Simulation summary

GaInSe2 in R3m / SevenNet-0+D3(BJ) (machine-learned potential) / cell volume (hexagonal axes) 327.2 Å³ / number of atoms in the cell 12
PrRbSe2 in R-3m / PBEsol / cell volume (hexagonal axes, Z = 3) 378.2 Å³
Hf2CuZnO6 in R3 / PBEsol / cell volume (hexagonal axes) 339.2 Å³ / number of atoms in the cell 30
TaTiSi4 in Amm2 / PBEsol / cell volume 170.8 Å³ / number of formula units Z 2
In2Ag3 in Fddd / PBEsol / cell volume (40 atoms) 776.7 Å³
GaB2N2P in I-4m2 / r2SCAN / cell volume (12 atoms) 115.7 Å³
RhAuPb4 in I422 / LDA / cell volume (12 atoms) 273.2 Å³
In4Au3 in R-3m / r2SCAN / cell volume (hexagonal axes, 21 atoms) 478.9 Å³